DFT results

When AlScGaN3 in P3m1 is calculated with PET-OMat-S (machine-learned potential), the conventional cell volume is 59.48 Å³ and the number of formula units Z is 1.
We ran rVV10 on vulcanite copper monotelluride in Pmmn and found that its conventional cell volume (Z = 2) is 94.66 Å³.
We ran DFT (PBE) on 1T-LiTiS2 in P-3m1 and found that its conventional cell volume (Z = 1) is 63.64 Å³.
We ran HISS on BaMgAg2Al in Imm2 and found that its conventional cell volume (10 atoms) is 258.3 Å³.